Simulation summary

Formula  Symmetry  Theory  Remark  Result
Be3 Ni2 Si1  P$\bar{3}$m1  DFT-PBEsol  -  magnetic moment per formula unit 0.00 μB
K1 Nb1 Te2  P2$_1$/m  r2SCAN+rVV10  -  net magnetic moment per formula unit 0.00 μB
Sr7In3O2  Cmmm  DFT-r2SCAN  -  total spin moment 0.29 μB/formula unit
Fe3NiSi4  R3  vdW-DF2  -  total spin moment 2.03 μB per formula unit
Cr1 Mn5 Ti6  Cmmm  DFT-PBEsol  another spin order may be lower  magnetic moment per formula unit 1.37 μB
Al7 Sc7 Ta2  Fmm2  DFT-r2SCAN  -  net moment per formula unit 0.00 μB
Ni3SnSe4  C2  DFT-r2SCAN  -  total spin moment 0.00 μB/formula unit
Na2MgF4  Cmmm  DFT-r2SCAN  -  magnetic moment 0.00 μB/formula unit
Ge4 O12 Sr3  Im$\bar{3}$m  DFT-r2SCAN  the magnetic order is undecided  net magnetic moment 1.93 μB/formula unit
Cd2 O4 Si1  R$\bar{3}$  DFT-HSE06  -  magnetic moment per formula unit 0.00 μB
Ag1 Br6 Cs2 Fe1  Fm$\bar{3}$m  r2SCAN+U+rVV10  -  total magnetic moment per formula unit 0.00 μB
As4 Au26 Hg1 Ni1 P24 Tl14  Pm  DFT-r2SCAN  -  total spin moment 0.00 μB/formula unit